Computed values

According to r2SCAN, ScPdP [Pnma] has an interband ε2 (0.5 eV) of 10, an interband ε2 (0.75 eV) of 16, an interband ε2 (1 eV) of 14, an interband ε2 (1.25 eV) of 14, an interband ε2 (1.5 eV) of 17 and an interband ε2 (2 eV) of 22. At the r2SCAN level, Y3IrIn3Ge2 [P-62m] shows an interband ε2 (0.5 eV) of 14, an interband ε2 (0.75 eV) of 4.4, an interband ε2 (1 eV) of 6.2, an interband ε2 (1.25 eV) of 13, an interband ε2 (1.5 eV) of 19 and an interband ε2 (2 eV) of 22. According to r2SCAN, RbPb2F7 [Cmmm] has an interband ε2 (3 eV) of 0.14 and an interband ε2 (5 eV) of 1.7. According to r2SCAN, Pd4Zn3 [R-3] has an interband ε2 (3 eV) of 9.2 and an interband ε2 (5 eV) of 5.9. According to r2SCAN, YScSn [P4/nmm] has an interband ε2 (0.5 eV) of 26, an interband ε2 (0.75 eV) of 20, an interband ε2 (1 eV) of 12, an interband ε2 (1.25 eV) of 15, an interband ε2 (1.5 eV) of 15 and an interband ε2 (2 eV) of 19. According to r2SCAN, Ti4VSi3 [I4/mcm] has an interband ε2 (0.5 eV) of 73, an interband ε2 (0.75 eV) of 53, an interband ε2 (1 eV) of 34, an interband ε2 (1.25 eV) of 27, an interband ε2 (1.5 eV) of 20 and an interband ε2 (2 eV) of 17. According to r2SCAN+rVV10, SrCa5Bi6 [P2/m] has an interband ε2 (0.5 eV) of 9.9, an interband ε2 (0.75 eV) of 6.2, an interband ε2 (1 eV) of 57, an interband ε2 (1.25 eV) of 25, an interband ε2 (1.5 eV) of 11 and an interband ε2 (2 eV) of 8.6. According to r2SCAN, Sr3In [P4/mmm] has an interband ε2 (3 eV) of 4.3 and an interband ε2 (5 eV) of 2.5. At the r2SCAN level, Sc6NbIn5 [Cmmm] shows an interband ε2 (3 eV) of 15 and an interband ε2 (5 eV) of 7.8. At the r2SCAN level, PdPt3Al4 [R3] shows an interband ε2 (0.5 eV) of 8.7, an interband ε2 (0.75 eV) of 12, an interband ε2 (1 eV) of 23, an interband ε2 (1.25 eV) of 48, an interband ε2 (1.5 eV) of 38 and an interband ε2 (2 eV) of 18. At the r2SCAN level, Au2AgGe [P4/mmm] shows an interband ε2 (0.5 eV) of 28, an interband ε2 (0.75 eV) of 39, an interband ε2 (1 eV) of 48, an interband ε2 (1.25 eV) of 45, an interband ε2 (1.5 eV) of 25 and an interband ε2 (2 eV) of 20. According to r2SCAN+rVV10, La6CP2Se3 [C2/m] has an interband ε2 (0.5 eV) of 5.1, an interband ε2 (0.75 eV) of 3.0, an interband ε2 (1 eV) of 1.8, an interband ε2 (1.25 eV) of 2.0, an interband ε2 (1.5 eV) of 2.8 and an interband ε2 (2 eV) of 2.2. According to r2SCAN, Pd8CuP2 [C2/m] has an interband ε2 (3 eV) of 10 and an interband ε2 (5 eV) of 5.8. According to r2SCAN, hexagonal Y3Ge5 [P-62c] has an interband ε2 (0.5 eV) of 23, an interband ε2 (0.75 eV) of 39, an interband ε2 (1 eV) of 35, an interband ε2 (1.25 eV) of 28, an interband ε2 (1.5 eV) of 34 and an interband ε2 (2 eV) of 27. According to r2SCAN+rVV10, Ca2IrSi [R3m] has an interband ε2 (0.5 eV) of 47, an interband ε2 (0.75 eV) of 23, an interband ε2 (1 eV) of 10, an interband ε2 (1.25 eV) of 6.3, an interband ε2 (1.5 eV) of 5.2 and an interband ε2 (2 eV) of 8.1. According to r2SCAN, Ba2Mg2Pd [C2/c] has an interband ε2 (3 eV) of 7.4 and an interband ε2 (5 eV) of 2.8. According to r2SCAN, NbRu2Cu [P4/mmm] has an interband ε2 (0.5 eV) of 58, an interband ε2 (0.75 eV) of 51, an interband ε2 (1 eV) of 39, an interband ε2 (1.25 eV) of 35, an interband ε2 (1.5 eV) of 37 and an interband ε2 (2 eV) of 41. At the r2SCAN level, CaPt4Au8 [I4/mmm] shows an interband ε2 (3 eV) of 11 and an interband ε2 (5 eV) of 5.3. At the r2SCAN level, SrCaAg [Pnma] shows an interband ε2 (0.5 eV) of 63, an interband ε2 (0.75 eV) of 41, an interband ε2 (1 eV) of 29, an interband ε2 (1.25 eV) of 24, an interband ε2 (1.5 eV) of 17 and an interband ε2 (2 eV) of 6.6. According to r2SCAN+rVV10, RbKHgZnAs2 [P3m1] has an interband ε2 (3 eV) of 9.3 and an interband ε2 (5 eV) of 4.4. At the r2SCAN level, RhAu2Sn4 [C2/m] shows an interband ε2 (0.5 eV) of 86, an interband ε2 (0.75 eV) of 58, an interband ε2 (1 eV) of 36, an interband ε2 (1.25 eV) of 34, an interband ε2 (1.5 eV) of 28 and an interband ε2 (2 eV) of 24. According to r2SCAN, FeB-type YbCu has an interband ε2 (0.5 eV) of 87, an interband ε2 (0.75 eV) of 66, an interband ε2 (1 eV) of 41, an interband ε2 (1.25 eV) of 35, an interband ε2 (1.5 eV) of 24 and an interband ε2 (2 eV) of 14. According to r2SCAN, La2YSnO [P4/mmm] has an interband ε2 (3 eV) of 9.6 and an interband ε2 (5 eV) of 6.8. According to r2SCAN, MgPt12In3 [P4/mmm] has an interband ε2 (0.5 eV) of 45, an interband ε2 (0.75 eV) of 37, an interband ε2 (1 eV) of 33, an interband ε2 (1.25 eV) of 26, an interband ε2 (1.5 eV) of 28 and an interband ε2 (2 eV) of 41.